Simulation summary

Within PBEsol, SnSi2CGe2 (space group Imm2) is found to have a volume of the conventional unit cell of 227.9 Å³ and a number of atoms in the cell of 12.
Within PBE, Fe2CoNi (space group Pmmm) is found to have a unit cell volume (4 atoms) of 45.37 Å³.
Within PET-OMAD-S (machine-learned potential), Cu2InBS4 (space group I-4) is found to have a conventional cell volume (Z = 2) of 273.4 Å³.
GaCl2 (space group Pnna) was studied in PET-OMat-S (machine-learned potential), where its unit cell volume equals 759.9 Å³, its number of atoms in the cell equals 24 and its volume per atom equals 31.66 Å³.
Within LDA, cotunnite-type ThO2 is found to have a volume of the conventional unit cell (Z = 4) of 158.1 Å³.
Within PBEsol, TiPt5P (space group P4/mmm) is found to have a cell volume V (7 atoms) of 104.8 Å³.
Within LDA, OsBC (space group P6_3mc) is found to have a unit cell volume (Z = 2) of 50.89 Å³.
Ta2Nb2MoWN6 (space group P-6) was studied in PET-OMat-S (machine-learned potential), where its unit-cell volume (12 atoms) equals 136.8 Å³.